First-principles data

Li4ZnSeS2 (I-4m2) by r²SCAN → density 2.85 g cm⁻³, formation energy with respect to competing phases 76 meV per atom, cohesive energy per atom 3.30 eV atom⁻¹
Ba3Cr2O8 (C2) by r2SCAN+U → density 5.24 g cm⁻³, formation energy with respect to competing phases -34 meV per atom [expt.: Ba3Cr2O8 (hexagonal, R-3m): density 5.25 g/cm³ (298 K)]
YZr5C2N (P3m1) by rev-vdW-DF2 → density 6.20 g cm⁻³, formation energy with respect to competing phases 67 meV per atom, N(EF) 0.53 per eV per atom
MnO(SO4) (Pnma) by r2SCAN+U → density 3.66 g cm⁻³
SrO (P63/mmc) by r²SCAN → density 5.04 g cm⁻³, formation energy with respect to competing phases 48 meV per atom, cohesive energy per atom 5.25 eV atom⁻¹ [expt.: SrO (Fm-3m): density 5.04 g/cm³, cohesive energy 5.19 eV per atom]
RuZn3 (I4/mmm) by r²SCAN → density 9.14 g cm⁻³, formation energy with respect to competing phases -31 meV per atom, cohesive energy per atom 2.85 eV atom⁻¹, N(EF) 0.20 per eV per atom
Ba2Cu2ThO6 (I4/mmm) by r²SCAN → density 7.56 g cm⁻³, formation energy with respect to competing phases 74 meV per atom, cohesive energy per atom 5.59 eV atom⁻¹, N(EF) 0.13 per eV per atom
Li3Mn3BiAs2 (P-62m) by r²SCAN → density 5.23 g cm⁻³, cohesive energy per atom 2.96 eV atom⁻¹
Rb2HgSnTe4 (I-42m) by r2SCAN+rVV10 → density 5.80 g cm⁻³, formation energy with respect to competing phases -28 meV per atom, cohesive energy per atom 2.69 eV atom⁻¹
RbAg2VS4 (I-42m) by r²SCAN → density 4.14 g cm⁻³, cohesive energy per atom 3.65 eV atom⁻¹
ZrV2O6F2 (P-3m1) by r2SCAN+rVV10 → density 3.30 g cm⁻³, cohesive energy per atom 6.15 eV atom⁻¹
MnCoAs (Pnma) by r²SCAN → density 7.85 g cm⁻³, cohesive energy per atom 3.89 eV atom⁻¹